formula	symmetry	functional	result
Mn4FePtNi4	P4mm, no. 99	HSE	volume of the conventional unit cell (Z = 1) 132.2 Å³; volume per atom 13.22 Å³
Li3HfZr2Se6	P-31m	rev-vdW-DF2	volume of the conventional unit cell 241.0 Å³; number of formula units Z 1
alpha-quartz SiO2	-	GGA-PBEsol	cell volume V 116.1 Å³; number of atoms in the cell 9
antifluorite K2O	Fm-3m	r²SCAN	unit cell volume (12 atoms) 258.0 Å³
ScCu2Si	Cmcm, no. 63	GGA-PBEsol	volume of the conventional unit cell (16 atoms) 227.6 Å³
Sr2HgP2	Ibam, no. 72	PET-OMat-S (machine-learned potential)	unit cell volume (Z = 4) 558.4 Å³
BeCdSn2P4	I-4	PET-OMat-S (machine-learned potential)	unit cell volume (Z = 2) 367.5 Å³
rock-salt VN	Fm-3m	AM05	conventional cell volume 67.76 Å³; number of atoms in the cell 8
YCo3Ni2	P6/mmm, no. 191	r²SCAN	volume of the conventional unit cell 81.84 Å³; number of formula units Z 1; volume per atom 13.64 Å³
Pd5GaP	P4/mmm, no. 123	optB88-vdW	volume of the unit cell 106.1 Å³; number of atoms in the cell 7
Ga4N3P	P-6m2, no. 187	r2SCAN+D3(BJ)	volume of the conventional unit cell 141.2 Å³; number of formula units Z 1; volume per atom 17.66 Å³
PbLa2Se4	I-42d, no. 122	HSEsol	volume of the unit cell 734.7 Å³; number of formula units Z 4